We ran r2SCAN+rVV10 with HSE06 band edges on P21/c La2SiO5(10-1) on Fm-3m BaO(100) and found that its valence-band edge of La₂SiO₅ above that of BaO is -1.37 eV and its conduction-band edge of La₂SiO₅ above that of BaO is 1.65 eV.

We ran r2SCAN+rVV10 with HSE06 band edges on the zircon-type hafnium silicate (100)/tetragonal silver indium selenide (101) interface and found that its valence-band edge of HfSiO₄ above that of AgInSe₂ is -3.17 eV and its conduction-band edge of HfSiO₄ above that of AgInSe₂ is 3.24 eV.

When the rhombohedral indium monoselenide (0001)/rock-salt magnesium oxide (100) interface is calculated with r2SCAN+rVV10 with HSE06 band edges, the valence-band edge of InSe above that of MgO is 0.881 eV and the conduction-band edge of InSe above that of MgO is -4.69 eV.

When the monoclinic niobium pentoxide (111)/tetragonal Zr₃GeO₈(001) interface is calculated with r2SCAN+rVV10 with HSE06 band edges, the valence-band edge of Nb₂O₅ above that of Zr₃GeO₈ is 0.146 eV and the conduction-band edge of Nb₂O₅ above that of Zr₃GeO₈ is -1.46 eV.

We ran r2SCAN+rVV10 with HSE06 band edges on Fm-3m HfO2(110) on Pca21 ZrO2(110) and found that its valence-band edge of HfO₂ above that of ZrO₂ is 0.51 eV and its conduction-band edge of HfO₂ above that of ZrO₂ is 0.45 eV.

We ran r2SCAN+rVV10 with HSE06 band edges on the cubic sodium bromide (100)/cubic strontium sulfide (100) interface and found that its valence-band edge of NaBr above that of SrS is -1.47 eV and its conduction-band edge of NaBr above that of SrS is 0.450 eV.

When Ia-3 Lu2O3(110) on Ia-3 Sc2O3(110) is calculated with r2SCAN+rVV10 with HSE06 band edges, the valence-band edge of Lu₂O₃ above that of Sc₂O₃ is 0.00 eV and the conduction-band edge of Lu₂O₃ above that of Sc₂O₃ is 0.03 eV.

When the cubic barium stannate (100)/cubic ruthenium disulfide (100) interface is calculated with r2SCAN+rVV10 with HSE06 band edges, the valence-band edge of BaSnO₃ above that of RuS₂ is -0.461 eV and the conduction-band edge of BaSnO₃ above that of RuS₂ is 0.375 eV.

When the rhombohedral RbLuSe₂(112̄0)/hexagonal molybdenum ditelluride (0001) interface, coincidence cell 2 is calculated with r2SCAN+rVV10 with HSE06 band edges, the valence-band edge of RbLuSe₂ above that of MoTe₂ is -0.00484 eV and the conduction-band edge of RbLuSe₂ above that of MoTe₂ is 1.44 eV.

When the hexagonal InGaO₃(101̄0)/rhombohedral KHoS₂(0001) interface is calculated with r2SCAN+rVV10 with HSE06 band edges (remark: 4f levels left out), the valence-band edge of InGaO₃ above that of KHoS₂ is -2.73 eV and the conduction-band edge of InGaO₃ above that of KHoS₂ is -2.61 eV.

We ran r2SCAN+rVV10 with HSE06 band edges on the trigonal titanium disulfide (0001)/cubic rubidium hexachlorotellurate (111) interface and found that its valence-band edge of TiS₂ above that of Rb₂TeCl₆ is 0.342 eV and its conduction-band edge of TiS₂ above that of Rb₂TeCl₆ is -2.12 eV.

When the rhombohedral MgPdF₆(112̄0)/monoclinic indium germanate (110) interface is calculated with r2SCAN+rVV10 with HSE06 band edges, the valence-band edge of MgPdF₆ above that of In₂Ge₂O₇ is -1.70 eV and the conduction-band edge of MgPdF₆ above that of In₂Ge₂O₇ is -1.34 eV.

We ran r2SCAN+rVV10 with HSE06 band edges on the orthorhombic SrGd₂O₄(100)/tetragonal yttrium pyrogermanate (100) interface (remark: 4f levels left out) and found that its valence-band edge of SrGd₂O₄ above that of Y₂Ge₂O₇ is 2.30 eV and its conduction-band edge of SrGd₂O₄ above that of Y₂Ge₂O₇ is 1.56 eV.

We ran r2SCAN+rVV10 with HSE06 band edges on the hexagonal actinium bromide (101̄1)/rhombohedral potassium lutetium sulfide (101̄4) interface and found that its valence-band edge of AcBr₃ above that of KLuS₂ is -1.69 eV and its conduction-band edge of AcBr₃ above that of KLuS₂ is -0.04 eV.

We ran r2SCAN+rVV10 with HSE06 band edges on P2/c GdTaO4(001) on Cm AlGa3N4(010) [wurtzite (11-20)] (remark: 4f levels left out) and found that its valence-band edge of GdTaO₄ above that of AlGa₃N₄ is -1.18 eV and its conduction-band edge of GdTaO₄ above that of AlGa₃N₄ is 0.690 eV.

We ran r2SCAN+rVV10 with HSE06 band edges on the hexagonal tungsten diselenide (0001)/zinc-blende aluminum antimonide (111)A interface, coincidence cell 2 and found that its valence-band edge of WSe₂ above that of AlSb is -0.723 eV and its conduction-band edge of WSe₂ above that of AlSb is -0.862 eV.

When the zircon-type hafnium silicate (110)/cubic chromium nitride (100) interface is calculated with r2SCAN+rVV10 with HSE06 band edges, the valence-band edge of HfSiO₄ above that of CrN is -3.55 eV and the conduction-band edge of HfSiO₄ above that of CrN is 2.12 eV.

We ran r2SCAN+rVV10 with HSE06 band edges on Fm-3m CaO(100) on F-43m BAs(100) and found that its valence-band edge of CaO above that of BAs is -3.42 eV and its conduction-band edge of CaO above that of BAs is 0.136 eV.

We ran r2SCAN+rVV10 on the cubic zinc selenide (110)/tetragonal AlInP₂(112) [zincblende (110)] interface, coincidence cell 2 (remark: not checked against measurements) and found that its valence-band edge of ZnSe above that of AlInP₂ is -0.21 eV and its conduction-band edge of ZnSe above that of AlInP₂ is -0.24 eV.

We ran r2SCAN+rVV10 with HSE06 band edges on the trigonal CaMg₂Bi₂(0001)/cubic germanium(100) interface, coincidence cell 2 and found that its valence-band edge of CaMg₂Bi₂ above that of Ge is 0.146 eV and its conduction-band edge of CaMg₂Bi₂ above that of Ge is 0.0454 eV.

When the hexagonal tungsten disulfide (0001)/trigonal lanthanum oxysulfide (0001) interface is calculated with r2SCAN+rVV10 with HSE06 band edges, the valence-band edge of WS₂ above that of La₂O₂S is 0.518 eV and the conduction-band edge of WS₂ above that of La₂O₂S is -2.06 eV.

When the mullite-type Bi₂Al₄O₉(001)/monoclinic arsenic telluride (001) interface is calculated with r2SCAN+rVV10 with HSE06 band edges, the valence-band edge of Bi₂Al₄O₉ above that of As₂Te₃ is -2.05 eV and the conduction-band edge of Bi₂Al₄O₉ above that of As₂Te₃ is 1.14 eV.

When the tetragonal RuIn₃(101)/orthorhombic ScAlN₂(110) [wurtzite (10-10)] interface is calculated with r2SCAN+rVV10 with HSE06 band edges, the valence-band edge of RuIn₃ above that of ScAlN₂ is 2.08 eV and the conduction-band edge of RuIn₃ above that of ScAlN₂ is -1.57 eV.

We ran r2SCAN+rVV10 with HSE06 band edges on P63mc PbI2(0001) [4H polytype] on P63/mmc MoTe2(0001) and found that its valence-band edge of PbI₂ above that of MoTe₂ is -1.39 eV and its conduction-band edge of PbI₂ above that of MoTe₂ is -0.395 eV.